Formula & Symmetry & Functional & Result \\
\hline
In4MgRh5 & #123 & r²SCAN & mean Bader charge on magnesium atoms 1.60 e; mean Bader charge on rhodium atoms -0.86 e; mean Bader charge on indium atoms 0.68 e \\
F4In2V & #139 & r2SCAN+U & mean Bader charge on indium atoms 0.91 e; mean Bader charge on vanadium atoms 1.62 e; mean Bader charge on fluorine atoms -0.86 e \\
EuIO9V2 & #57 & r²SCAN & mean Bader charge on europium atoms 2.25 e; mean Bader charge on vanadium atoms 2.30 e; mean Bader charge on iodine atoms 2.75 e; mean Bader charge on oxygen atoms -1.07 e \\
Bi2CoZr4 & #140 & r²SCAN & mean Bader charge on zirconium atoms 1.10 e; mean Bader charge on cobalt atoms -1.80 e; mean Bader charge on bismuth atoms -1.30 e \\
rock-salt sodium bromide & - & r2SCAN+rVV10 & mean Bader charge on sodium atoms 0.87 e; mean Bader charge on bromine atoms -0.87 e \\
Sr2GaSn & Amm2 & r²SCAN & mean Bader charge on strontium atoms 1.33 e; mean Bader charge on gallium atoms -1.16 e; mean Bader charge on tin atoms -1.51 e \\
CrIrRh2 & #123 & r²SCAN & mean Bader charge on chromium atoms 1.08 e; mean Bader charge on rhodium atoms -0.25 e; mean Bader charge on iridium atoms -0.58 e \\
C14H40N6O16 & #2 & r2SCAN+rVV10 & mean Bader charge on carbon atoms 0.91 e; mean Bader charge on hydrogen atoms 0.36 e; mean Bader charge on oxygen atoms -1.27 e; mean Bader charge on nitrogen atoms -1.17 e \\
P2S6U & #84 & r2SCAN+rVV10 & mean Bader charge on uranium atoms 2.15 e; mean Bader charge on phosphorus atoms 1.34 e; mean Bader charge on sulfur atoms -0.80 e \\
diaboleite (Cl2CuH4O4Pb2) & - & r2SCAN+U+rVV10 & mean Bader charge on lead atoms 1.42 e; mean Bader charge on copper atoms 1.22 e; mean Bader charge on oxygen atoms -1.22 e; mean Bader charge on hydrogen atoms 0.58 e; mean Bader charge on chlorine atoms -0.75 e \\
CaHfRh4Si4 & #123 & r²SCAN & mean Bader charge on calcium atoms 1.40 e; mean Bader charge on hafnium atoms 1.79 e; mean Bader charge on rhodium atoms -1.12 e; mean Bader charge on silicon atoms 0.32 e \\
FeHf2Rh & #225 & r²SCAN & mean Bader charge on hafnium atoms 1.46 e; mean Bader charge on iron atoms -0.99 e; mean Bader charge on rhodium atoms -1.92 e \\